Simulation summary

We ran r²SCAN on rhombohedral ZnCu2La (R-3m) (remark: metallic, and in good metals electrons carry most of the heat) and found that its bulk over shear modulus is 2.59, its longitudinal sound speed is 4.03 km/s, its transverse sound speed is 2.04 km/s, its mean sound speed is 2.28 km/s, its Debye temperature is 253 K and its minimum lattice thermal conductivity is 0.63 W/(m K).
When tetragonal CoMo2Ti3 (P4/mmm) is calculated with r²SCAN (remark: metallic, and in good metals electrons carry most of the heat), the bulk over shear modulus is 4.76, the longitudinal sound speed is 5.47 km/s, the transverse sound speed is 2.22 km/s, the mean sound speed is 2.51 km/s, the Debye temperature is 304 K and the minimum lattice thermal conductivity is 0.91 W/(m K).